Calculated properties

formula & space group & theory & remark & result \\
\hline
cubic MgMn$_2$Zn & F$\bar{4}$3m & r²SCAN & - & cell volume V 246.1 Å³; number of formula units Z 4 \\
monoclinic CoWO4·H2O & C2/m & r2SCAN+U & - & unit-cell volume (Z = 4) 401.4 Å³ \\
trigonal ZnLaNi$_2$As$_2$ & P$\bar{3}$m1 & HSE & - & conventional cell volume (Z = 1) 100.3 Å³; volume per atom 16.72 Å³ \\
FeSi-type OsSi & - & CHGNet 0.3.0 (machine-learned potential) & - & volume of the conventional unit cell (8 atoms) 108.2 Å³ \\
orthorhombic ZrGe & Cmcm & GGA-PBE & - & unit cell volume (8 atoms) 151.2 Å³ \\
orthorhombic Ta$_2$SiGe & Pmmm & MACE-MPA-0 (machine-learned potential) & - & unit cell volume (4 atoms) 65.35 Å³ \\
hexagonal TiWSe$_2$Te$_2$ & P$\bar{6}$m2 & rVV10 & - & volume of the unit cell 147.0 Å³; number of formula units Z 1 \\
rhombohedral SnSi$_3$ & R3m & DFT-LDA & - & volume of the conventional unit cell (hexagonal axes) 271.1 Å³; number of atoms in the cell 12; volume per atom 22.59 Å³ \\
MnPa2Se6 & P21/c & r²SCAN & - & cell volume 430.4 Å³; number of formula units Z 2 \\
GeSiO4 & P63mc & GGA-PBEsol & doubtful & unit cell volume 226.8 Å³; number of formula units Z 2; volume per atom 18.90 Å³ \\
tetragonal Fe$_2$CoNi & P4/mmm & GGA-PBE & - & volume of the unit cell (Z = 1) 46.15 Å³ \\
CaSnO3 & R-3 & r2SCANh & - & unit-cell volume (hexagonal axes) 397.8 Å³; number of formula units Z 6; volume per atom 13.26 Å³ \\
AlSi3C3N & P3m1 & r²SCAN & - & cell volume V (8 atoms) 82.96 Å³ \\
tetragonal Ca$_4$N$_2$S & I4$_1$/amd & r2SCAN+rVV10 & - & conventional cell volume (28 atoms) 568.4 Å³; volume per atom 20.30 Å³ \\
orthorhombic Ni$_5$Sb & Cmmm & HISS & - & volume of the conventional unit cell (Z = 2) 138.8 Å³ \\
Bi3Te2S & P-3m1 & r2SCAN+D3(BJ)-ATM & - & cell volume V (Z = 2) 389.8 Å³ \\
orthorhombic V$_2$Ni$_2$PtPd & Pmm2 & SevenNet-0 (machine-learned potential) & - & volume of the unit cell 77.35 Å³; number of atoms in the cell 6; volume per atom 12.89 Å³ \\
tetragonal BaSrSc$_6$Ti$_2$Os$_6$Sb$_2$ & P4mm & r²SCAN & - & conventional cell volume 381.2 Å³; number of formula units Z 1 \\
monoclinic Li3Pa2Se6U & C2/m, No. 12 & r²SCAN & - & cell volume (Z = 2) 570.0 Å³ \\
orthorhombic Ca$_2$Ni$_3$Ru$_3$B$_4$ & Imm2 & r²SCAN & - & conventional cell volume (Z = 2) 289.9 Å³ \\
BaAu & P63/mmc & DFT-LDA & - & cell volume V (4 atoms) 128.7 Å³; volume per atom 32.18 Å³ \\
tetragonal HfCuGeAs & P4/nmm & r²SCAN & - & unit cell volume (Z = 2) 130.8 Å³; volume per atom 16.35 Å³ \\
monoclinic Lu$_2$WO$_6$ & P2/c & r²SCAN & - & cell volume (Z = 4) 429.1 Å³ \\
monoclinic ScNbFeGe$_2$ & C2/m & r²SCAN & - & cell volume V (Z = 4) 321.6 Å³ \\
shandite-type Ni$_3$Sn$_2$S$_2$ & - & r²SCAN & - & cell volume V (hexagonal axes) 342.3 Å³; number of atoms in the cell 21; volume per atom 16.30 Å³ \\
hexagonal VNiGa & P6$_3$/mmc & HSE & - & unit cell volume (6 atoms) 74.80 Å³ \\
trigonal MoReS$_3$Se & P3m1 & DFT-LDA & - & cell volume V (Z = 1) 103.6 Å³ \\
trigonal Ga$_3$Al$_2$BN$_6$ & P3m1 & GGA-PBE & - & cell volume V 125.5 Å³; number of formula units Z 1; volume per atom 10.46 Å³ \\
orthorhombic ZrAuIn & Cmcm & PET-OMAD-S (machine-learned potential) & - & cell volume 238.3 Å³; number of formula units Z 4 \\
orthorhombic NiPtTe & Pnma & r²SCAN & - & unit-cell volume (12 atoms) 199.4 Å³; volume per atom 16.62 Å³ \\
monoclinic Hg$_4$S$_3$Te & Cm & GGA-PBEsol & - & unit cell volume 440.7 Å³; number of formula units Z 2 \\
tetragonal CaHg$_2$CdF$_6$ & P4/nmm & GGA-PBEsol & - & cell volume V (Z = 2) 306.8 Å³; volume per atom 15.34 Å³ \\